Simulation summary

## AgIn3 (space group P-6m2)
PET-MAD-S 1.6 (machine-learned potential) results
unit cell volume: 94.04 Å³
number of atoms in the cell: 4

## pyrite-type RuS2 (space group Pa-3)
r2SCAN meta-GGA results
volume of the unit cell (Z = 4): 179.4 Å³
volume per atom: 14.95 Å³

## AuCaCuSi2 (space group I-4m2)
DFT-LDA results
volume of the conventional unit cell (Z = 2): 167.2 Å³
volume per atom: 16.72 Å³

## La4Sn2NF (space group Pmn21)
r2SCAN meta-GGA results
unit cell volume: 463.2 Å³
number of formula units Z: 2
volume per atom: 28.95 Å³

## Mg3SSeTe (space group Imm2)
PET-OMat-S (machine-learned potential) results
unit cell volume (Z = 2): 334.4 Å³
volume per atom: 27.86 Å³

## ordered ScTe0.125Se0.875 (space group C2/m)
r2SCAN meta-GGA results
conventional cell volume (32 atoms): 677.1 Å³

## GaAl4N5 (space group Imm2)
r2SCAN meta-GGA results
unit cell volume (20 atoms): 212.1 Å³

## Os2Pa (space group Cmc21)
r2SCAN meta-GGA results
unit cell volume: 428.4 Å³
number of atoms in the cell: 24